{"compound": "Na2NpCl6", "space_group": "P42/mnm", "method": "r²SCAN+rVV10", "magnetic polarization J [T]": 0.14}
{"compound": "Ag3F12Li4Rb", "space_group": "Im-3, #204", "method": "DFT (r2SCAN)", "magnetic polarization J [T]": 0.10, "spin polarization at the Fermi level [%]": 100}
{"compound": "EuMgO6SrW", "space_group": "F-43m, #216", "method": "DFT (r2SCAN)", "magnetic polarization J [T]": 0.66}
{"compound": "Ge2SnSr6", "space_group": "Immm, #71", "method": "DFT (r2SCAN)", "magnetic polarization J [T]": 0.067, "spin polarization at the Fermi level [%]": -34}
{"compound": "CoMn4Ru", "space_group": "Cmmm, #65", "method": "DFT (r2SCAN)", "magnetic polarization J [T]": 0.13, "spin polarization at the Fermi level [%]": -16}
{"compound": "BaH2O14Se4V2", "space_group": "P2_1/c, #14", "method": "r²SCAN+U", "magnetic polarization J [T]": 0.077}
{"compound": "GdPt2Sn", "space_group": "P63/mmc", "method": "DFT (r2SCAN)", "magnetic polarization J [T]": 1.02, "spin polarization at the Fermi level [%]": -5}
{"compound": "Sc2Zn2Zr", "space_group": "P4/mbm, #127", "method": "DFT (r2SCAN)", "magnetic polarization J [T]": 0.12, "spin polarization at the Fermi level [%]": 39}
{"compound": "CrNbO4", "space_group": "I-4m2, #119", "method": "r²SCAN+U", "magnetic polarization J [T]": 0.49}
{"compound": "FeF3·9H2O", "space_group": "R3, #146", "method": "r²SCAN+U+rVV10", "magnetic polarization J [T]": 0.21}
{"compound": "F6PuRb", "space_group": "R-3, #148", "method": "DFT (r2SCAN)", "magnetic polarization J [T]": 0.26}
{"compound": "Co2Ni5Pt5", "space_group": "C2/m, #12", "method": "DFT (r2SCAN)", "magnetic polarization J [T]": 0.77, "spin polarization at the Fermi level [%]": -66}